## ordered LiMg₀.₅Cd₀.₅Sb (P4̄m2, #115)
PET-MAD-S 1.6+D3(BJ) (machine-learned potential) results
shear modulus (Hill average): 28.49 GPa
Young's modulus (Hill average): 69.55 GPa
elastic constant C11: 82.20 GPa
elastic constant C12: 15.44 GPa
elastic constant C13: 26.67 GPa
elastic constant C33: 71.29 GPa

## WRu3AlGa (I4/mmm)
PET-MAD-S 1.6 (machine-learned potential) results
shear modulus (Hill average): 96.73 GPa
Young's modulus (Hill average): 252.6 GPa
highest zone-centre vibration of the computed cell: 339.5 cm⁻¹
Poisson's ratio (Hill average): 0.306
longitudinal speed of sound in a polycrystal: 5.447 km/s
transverse speed of sound in a polycrystal: 2.881 km/s

## Al1 Cu1 Mg1 Ni1 (F4̄3m, #216)
PET-OMat-S (machine-learned potential) results
shear modulus (Hill average): 52.64 GPa
Young's modulus (Hill average): 135.9 GPa
elastic constant C11: 146.0 GPa
elastic constant C12: 89.75 GPa
elastic constant C44: 79.99 GPa
Poisson's ratio (Hill average): 0.291

## Al1 Ba2 Nb1 O6 (Fm3̄m, #225)
PBEsol results
shear modulus (Hill average): 103.8 GPa
Young's modulus (Hill average): 259.5 GPa
elastic constant C11: 274.1 GPa
elastic constant C12: 122.7 GPa
elastic constant C44: 128.2 GPa

## Rh1 Si1 V6 (Pm3̄, #200)
PET-OMat-S (machine-learned potential) results
shear modulus (Hill average): 90.74 GPa
Young's modulus (Hill average): 236.0 GPa
elastic constant C11: 354.3 GPa
elastic constant C12: 118.4 GPa
elastic constant C44: 76.06 GPa
Poisson's ratio (Hill average): 0.300

## Cu2FeAlO4 (P-3m1)
PET-OMat-S (machine-learned potential) results
shear modulus (Hill average): 72.57 GPa
Young's modulus (Hill average): 186.7 GPa
elastic constant C11: 265.4 GPa
elastic constant C12: 44.64 GPa
elastic constant C13: 66.54 GPa
elastic constant C33: 477.5 GPa

## Co7 Rh4 Ru3 (P3m1, #156)
MACE-MPA-0 (machine-learned potential) results
shear modulus (Hill average): 121.2 GPa
Young's modulus (Hill average): 311.5 GPa
elastic constant C11: 442.4 GPa
elastic constant C12: 169.1 GPa
elastic constant C13: 134.3 GPa
elastic constant C33: 414.6 GPa

## Cu1 Li1 P2 Sr2 (Pmm2, #25), 2/2 superlattice
r²SCAN results
shear modulus (Hill average): 39.74 GPa
Young's modulus (Hill average): 96.50 GPa
Poisson's ratio (Hill average): 0.214
longitudinal speed of sound in a polycrystal: 5.260 km/s
transverse speed of sound in a polycrystal: 3.173 km/s
elastic Debye temperature: 375.2 K